Simulation summary

We ran r²SCAN on tetragonal Sr7LaV4O16 (001) (P4mm) and found that its surface energy is 0.8 J/m2.